DFT results

At the r²SCAN level, Pt$_2$HfGe$_2$ in I4/mmm, no. 139 shows a density of 13.72 g/cm³, a mean distance to the nearest neighbour of 2.550 Å, a lattice constant a of 4.168 Å, a lattice constant c of 9.943 Å and a mean distance from the Pt site to its 4 nearest neighbours of 2.470 Å.
At the GGA-PBEsol level, HgZnSe2 in Cm (Cm order with 54% unlike pairs) shows a density of 6.894 g/cm³, a mean distance to the nearest neighbour of 2.507 Å, a lattice constant a of 14.42 Å, a lattice constant b of 8.321 Å, a lattice constant c of 7.213 Å and a β of the conventional cell of 109.3 °.
According to r²SCAN, Ta2Mn3Si in P63/mmc has a density of 11.39 g/cm³, a cohesive energy of 5.39 eV/atom and a states at Fermi level of 0.735 per eV per atom.
At the r2SCAN+rVV10 level, amorphous Si65Ba35 oxynitride with 55% N (remark: a learned potential made the glass) shows a density of 4.05 g/cm³.